Simulation summary

When Ca2SnS4 in Pnma (at 300 K) is calculated with r²SCAN+rVV10, the 50% thermal conductivity accumulation frequency is 39 cm^-1 and the 90% thermal conductivity accumulation frequency is 109 cm^-1. We ran r2SCAN on Nb6MnFe in I4/mmm and found that its plasma frequency ωp is 4.64 eV, its root-mean-square Fermi velocity is 3.95 ×10⁵ m/s, its product of electrical resistivity ρ and carrier mean free path λ is 9.67 ×10⁻¹⁶ Ω m², its lowest plasma frequency ωp is 3.40 eV, its highest plasma frequency ωp in any direction is 5.15 eV and its product of bulk resistivity and mean free path (ρ0λ) along the optimal axis is 7.92 ×10⁻¹⁶ Ω m². When V4Ga3Al2 in C2/m is calculated with r2SCAN, the shear modulus of elasticity is 72.6 GPa, the Young's modulus is 180 GPa, the Poisson's ratio ν is 0.24, the ρ is 5.95 g/cm3, the incompressibility K is 112 GPa and the universal anisotropy index A^U is 1.5. When a (110)-oriented film of TaRh2Al (about 10 Å thick, with In for the outermost Al) is calculated with N12 (remark: doubtful), the D(E) averaged from about 0.2 eV below to about 0.2 eV above EF is 0.713 states/eV per atom. We ran r²SCAN with HSE06 band edges on a Eu-for-Y substitution (Eu_Y) in K-phase YSiO2N in C2/c (site 4a at 0 0 0) (remark: By its imaginary polar vibration the perfect crystal would distort at 0 K, and these numbers are for the undistorted form) and found that its zero-phonon energy for hole capture at a centre of charge -1 is 3.36 eV, its relaxation energy E_rel (hole capture, initial charge -1) is 0.86 eV, its average phonon energy for hole capture in charge state -1 is 70 meV, its lower-bound Huang-Rhys factor for capture of a hole by the defect with charge -1 is 12.2, its ΔEb (classical, nonradiative hole capture, q = -1) is 1.82 eV and its luminescence band maximum for radiative capture of a hole by the defect with charge -1 is 2.50 eV. When ScCu2Sn3 in P6/mmm (on the lattice of ScCu2Al3) is calculated with HSE06, the wavenumber of the lowest-lying optical phonon at the Brillouin zone centre (negative if imaginary) is -132.7 cm^-1. We ran r2SCAN on a Ta-for-Co substitution (Ta_Co) in D019 MoCo3 (1 in 18) (remark: doubtful) and found that its ΔE_sub is 0.71 eV. We ran r²SCAN+U on CaMn2O4 in Pbcm and found that its average frequency weighted by the Ca partial VDOS is 238 cm^-1, its average frequency weighted by the Mn partial VDOS is 269 cm^-1 and its average frequency weighted by the O partial VDOS is 428 cm^-1.